{"compound": "RbCdYBr5Cl", "space_group": "P1", "method": "MACE-MPA-0 (machine-learned potential)", "cell volume (9 atoms) [Å³]": 359.2}
{"compound": "alpha-Na2B4O7", "method": "DFT-PBEsol", "conventional cell volume (Z = 4) [Å³]": 594.9}
{"compound": "AgAl", "space_group": "P42/mmc", "method": "EAM (force field)", "remark": "doubtful: it relaxed to a cell whose proportions differ from the given one's by over 8%", "unit cell volume [Å³]": 133.5, "number of atoms in the cell": 8}
{"compound": "Li2CdBr4", "space_group": "P-42m", "method": "MACE-MPA-0 (machine-learned potential)", "cell volume V [Å³]": 217.6, "number of atoms in the cell": 7}
{"compound": "HoNiSb", "space_group": "F-43m", "method": "vdW-DF-cx", "unit cell volume [Å³]": 244.7, "number of formula units Z": 4}
{"compound": "LaScAl2O6", "space_group": "I-42m", "method": "MACE-MPA-0 (machine-learned potential)", "volume of the unit cell [Å³]": 209.0, "number of formula units Z": 2}
{"compound": "DyFeSn", "space_group": "Pnma", "method": "DFT-PBE", "unit cell volume (Z = 4) [Å³]": 255.2}
{"compound": "CsInSnBr4", "space_group": "I4mm", "method": "r2SCAN+rVV10", "unit cell volume [Å³]": 562.7, "number of atoms in the cell": 14}
{"compound": "Ba2MgPt", "space_group": "R3m", "method": "r2SCAN+rVV10", "volume of the unit cell (hexagonal axes, Z = 3) [Å³]": 468.7}
{"compound": "NiFe", "space_group": "Fmmm", "method": "SevenNet-0 (machine-learned potential)", "cell volume [Å³]": 360.3, "number of atoms in the cell": 32}
{"compound": "Mg2C", "space_group": "Fm-3m", "method": "hybrid DFT (HSE06)", "unit cell volume [Å³]": 158.7, "number of atoms in the cell": 12}
{"compound": "Al5As2P3", "space_group": "R3m", "method": "GFN1-xTB (tight binding)", "unit cell volume (hexagonal axes) [Å³]": 644.6, "number of formula units Z": 3}
{"compound": "Hg3S2Te", "space_group": "I-4m2", "method": "PET-OMat-S (machine-learned potential)", "cell volume [Å³]": 361.5, "number of atoms in the cell": 12}
{"compound": "LiHgCl3", "space_group": "Pnma", "method": "r2SCAN+rVV10", "unit cell volume [Å³]": 467.6, "number of atoms in the cell": 20, "volume per atom [Å³]": 23.38}
{"compound": "SrCaPdGa", "space_group": "Amm2", "method": "DFT (r2SCAN)", "cell volume (8 atoms) [Å³]": 221.3}
{"compound": "CoO(OH)", "space_group": "Pmn21", "method": "PBE0", "cell volume (8 atoms) [Å³]": 54.24, "volume per atom [Å³]": 6.780}
{"compound": "In2BrCl", "space_group": "Pm", "method": "DFT-PBEsol", "volume of the unit cell (4 atoms) [Å³]": 116.0}
{"compound": "P4O3S6", "space_group": "P21/m", "method": "r2SCAN+rVV10", "cell volume (26 atoms) [Å³]": 545.5}
{"compound": "CdZn4Se4S", "space_group": "Imm2", "method": "DFT (r2SCAN)", "volume of the unit cell (20 atoms) [Å³]": 463.6}
{"compound": "Pb2ZrSnO6", "space_group": "Pmm2", "method": "DFT-PBEsol", "unit cell volume [Å³]": 140.6, "number of atoms in the cell": 10}
{"compound": "Li4Zn3", "space_group": "P6/mmm", "method": "DFT (r2SCAN)", "volume of the conventional unit cell [Å³]": 109.7, "number of formula units Z": 1}
{"compound": "CdHgSe2", "space_group": "P-4m2", "method": "PET-OMat-S (machine-learned potential)", "unit cell volume [Å³]": 242.9, "number of atoms in the cell": 8, "volume per atom [Å³]": 30.36}
{"compound": "rocksalt TiN", "method": "GFN1-xTB (tight binding)", "volume of the conventional unit cell [Å³]": 73.40, "number of formula units Z": 4}
{"compound": "GaAl2As3", "space_group": "Imm2", "method": "DFT (r2SCAN)", "volume of the unit cell [Å³]": 274.2, "number of formula units Z": 2}
{"compound": "BaPbTi2O6", "space_group": "Imm2", "method": "DFT (r2SCAN)", "volume of the conventional unit cell (Z = 2) [Å³]": 256.7}
{"compound": "PdAgSn", "space_group": "P4/nmm", "method": "DFT-PBEsol", "volume of the unit cell (6 atoms) [Å³]": 109.4}
{"compound": "Ca4InBi", "space_group": "P4mm", "method": "PET-MAD-S 1.6 (machine-learned potential)", "cell volume [Å³]": 201.9, "number of atoms in the cell": 6}
{"compound": "K2AsOF5", "space_group": "I4mm", "method": "OFR2", "cell volume V (Z = 2) [Å³]": 269.6, "volume per atom [Å³]": 14.98}
{"compound": "TiNbC2", "space_group": "P4/mmm", "method": "MACE-MPA-0 (machine-learned potential)", "cell volume V [Å³]": 43.20, "number of atoms in the cell": 4, "volume per atom [Å³]": 10.80}
{"compound": "Ba2PNbO6", "space_group": "P4/mmm", "method": "DFT-PBE", "conventional cell volume (10 atoms) [Å³]": 139.4}
{"compound": "GaAl6P4As3", "space_group": "R3m", "method": "DFT-PBEsol", "conventional cell volume (hexagonal axes, Z = 3) [Å³]": 899.0}
{"compound": "Pb4SSe2Te", "space_group": "C2/m", "method": "MACE-MPA-0 (machine-learned potential)", "unit cell volume [Å³]": 492.0, "number of atoms in the cell": 16}